compound  symmetry  case  method  remark  result  measured
Cr5Si3  I4/mcm  Cr 2p core level, reference: chromium, in space group 229  r2SCAN  -  Fermi-level-referenced binding energy (BE) 573.78 eV; core-electron binding energy shift (ΔCEBE) -0.48 eV; initial-state term of the binding energy shift ΔE_B -0.49 eV; final-state contribution to the core-level shift 0.00 eV  -
hexagonal MoS2 (0001)/InAs (111)A stack  -  -  r²SCAN+rVV10 with HSE06 band edges  -  valence-band edge of the film above that of the substrate -0.933 eV; conduction-band edge of the film above that of the substrate 0.222 eV  -
La10Sn4N3  I4/mmm  -  r2SCAN  -  ε″ (interband, 0.5 eV) 42; ε″ (interband, 0.75 eV) 23; ε″ (interband, 1 eV) 14; ε″ (interband, 1.25 eV) 12; ε″ (interband, 1.5 eV) 15; ε″ (interband, 2 eV) 14  -
V3Sc2O8  P-1  -  GW (G0W0 from r²SCAN)  -  computed bandgap energy 1.4 eV  -
Al2Cu2Te3S  C2  Cu antisite on the Al site (CuAl)  HSE06  -  E(1−/2−) - E_VBM 0.82 eV; E_CBM - E(1−/2−) 1.24 eV  -
Mg6NiPt5  Cmmm  -  r2SCAN  -  electric field gradient (EFG) V_zz at nickel nuclei 1.38 ×10²¹ V/m²; quadrupole asymmetry parameter for nickel 0.14; Ni quadrupolar coupling magnitude 5.41 MHz; highest zero-field quadrupole resonance frequency of the Ni nuclei 2.72 MHz  -
Ga4Co7Cr5  P-43m  -  r2SCAN  -  calculated density 8.47 g/cm³; cohesive energy of the solid 3.91 eV/atom; density of states at the Fermi level 0.59 per eV per atom  -
YbKSiS4  P2_1  -  HSE06+D3  -  computed smallest direct gap 2.16 eV  -
BaSr8  C2/m  -  r2SCAN  -  11 component of the elastic stiffness tensor in Voigt notation 15.8 GPa; 12 component of the elastic stiffness tensor in Voigt notation 9.8 GPa; 13 component of the elastic stiffness tensor in Voigt notation 6.6 GPa; 22 component of the elastic stiffness tensor in Voigt notation 11.8 GPa; 23 component of the elastic stiffness tensor in Voigt notation 9.7 GPa; 33 component of the elastic stiffness tensor in Voigt notation 17.9 GPa  -
In4Rh2La3  P-6  -  r2SCAN  -  CIE 1976 lightness 79; CIELAB red-green coordinate a* -1; CIE 1976 b* coordinate 4; chroma (C*_ab) 4  -
AgInS2 (110)/Ca3SnO (110) stack  -  -  r²SCAN+rVV10 with HSE06 band edges  -  valence-band edge of the film above that of the substrate -1.83 eV; conduction-band edge of the film above that of the substrate -0.62 eV  -
TiIn3Sc3Se8  R-3m  -  MACE-MPA-0 (machine-learned potential)  -  E_form -1.2 eV/atom  -
MnPd8Zn2  C2/m  -  r2SCAN  metallic, and in good metals electrons carry most of the heat  B/G 3.13; v_l 4.68 km s⁻¹; transverse elastic wave velocity v_t 2.21 km s⁻¹; v_m 2.49 km s⁻¹; Debye temperature T_D 303 K; κ_min 0.85 W m-1 K-1  -
CoTeSe  P3m1  -  r²SCAN+rVV10  -  optical reflectivity R at 450 nm 51 %; optical reflectivity R at 550 nm 53 %; optical reflectivity R at 633 nm 51 %; optical reflectivity R at 650 nm 49 %  -
monoclinic HfO2  P21/c  La on Hf's site next to Mg on Hf's site  HSE06  the host may rearrange around La_Hf–Mg_Hf(-1)  E_bind ((La(Hf)-Mg(Hf))^{1-} from La(Hf)^{1-} + Mg(Hf)^{0}, isolated defects minus complex) 0.97 eV  -
Ni5USi3  Pnma  -  r2SCAN  -  U spin moment magnitude (with SOC) 1.76 μ_B  -
Sc2Ti3N4  Immm  -  r2SCAN  -  mean atomic volume 11 Å^3/atom  -
Ir3Cr  Pm-3m  uniaxial [111] strain of +3%  r2SCAN  -  lattice constant a 3.834 angstrom; calculated density 18.54 g/cm³; average nearest-neighbor distance 2.680 angstrom; shortest center-to-vertex distance in the Cr coordination polyhedron 2.680 angstrom; maximum distance from Cr to its first-shell neighbors 2.742 angstrom; mean ε_trans -0.434 %  unstrained Ir3Cr (α', ordered Cu3Au type, Pm-3m): a = 3.801 Å
chalcopyrite InCuSe2  I-42d  -  HSE06+D3  -  computed smallest direct gap 0.93 eV  band gap = 1.02 eV (chalcopyrite, 300 K)
Fm-3m Rb2Se(110) on P-43m Cu3NbSe4(110)  -  -  r²SCAN+rVV10 with HSE06 band edges  -  valence-band edge of the film above that of the substrate 0.0481 eV; conduction-band edge of the film above that of the substrate 0.530 eV  -
ZnPt4Ba2Sb3  P-4m2  121Sb Mössbauer spectrum  r2SCAN  -  average isomer shift relative to InSb 1.19 mm/s  -
ZnSiP  C2/m  holes  r²SCAN+SOC  The undoped crystal's own electrons and holes change the coefficient by 10 μV/K or more up to 10¹⁹ per cm³ at 300 K, up to 10²⁰ at 600 K and up to 10²⁰ at 900 K, and the second set's often at heavier doping and lower temperature too. Those values, of which some even have their sign reversed, hang on the overlap, and on giving electrons and holes the same relaxation time. r2SCAN can close a real gap. HSE06 gives these bands a gap of 0.37 eV  maximum power factor divided by relaxation time at 300 K with a Seebeck coefficient magnitude of at least 100 μV/K 3.1 ×10¹⁰ W/(m K² s); maximum power factor divided by relaxation time at 600 K with a Seebeck coefficient magnitude of at least 100 μV/K 9.7 ×10¹⁰ W/(m K² s); maximum power factor divided by relaxation time at 900 K with a Seebeck coefficient magnitude of at least 100 μV/K 25 ×10¹⁰ W/(m K² s)  -
TiInSbO6  P-31c  -  r2SCAN  -  E_form -2.2 eV/atom  -
SnHoRbI6  P312  -  HSE06  4f levels left out  computed smallest direct gap 3.55 eV; computed E_g (with SOC) 3.29 eV; computed lowest direct bandgap including spin-orbit interaction 3.29 eV  -
C2H18ZnN2O12S2  P-1  pressurized to 1 GPa  HSE06+D3(BJ)  -  computed lowest direct bandgap 7.476 eV  -
AuRbTeSe2  C2/c  -  PBEsol  -  calculated density 6.253 g/cm³; average nearest-neighbor distance 2.662 angstrom; lattice constant a 6.770 angstrom; b lattice parameter 12.18 angstrom; lattice constant c 7.563 angstrom; conventional-cell β 104.7 °  -
K2LiVAs2  Ibam  -  r2SCAN  -  mean V spin magnetic moment including the spin polarization it induces 2 μ_B  -
CsCu3S2  P-3m1  -  r²SCAN+rVV10  -  pressure derivative of the band gap -88.9 meV/GPa; computed band-gap deformation potential dE_g/d ln V 1.78 eV; computed volume deformation potential of the minimum direct band gap -0.14 eV; incompressibility K 20.0 GPa  -
amorphous Si73Al27 oxynitride with 21% N  -  -  r²SCAN+rVV10  a learned potential made the glass  mass density (ρ) 2.62 g/cm³  -
γ′-AlNi3  -  +0.8% (001) biaxial strain  MACE-MPA-0 (machine-learned potential)  -  lowest q = 0 optical phonon frequency ν_opt (minus sign if imaginary) 175.5 cm^-1  -
SnInLa6  P4/mmm  -  r2SCAN  -  La–La nearest-neighbor distance 3.57 angstrom; minimum lanthanum–tin bond distance d_min 3.57 angstrom; minimum lanthanum–indium bond distance d_min 3.58 angstrom  -
4H-SiC  P6_3mc  F in an interstitial position complexed with F incorporated on the C sublattice (F(i)–F(C))  HSE06  -  spin magnetic moment in the +2 charge state 0 μ_B; spin magnetic moment in the +1 charge state 1 μ_B; spin magnetic moment in the 0 charge state 0 μ_B  -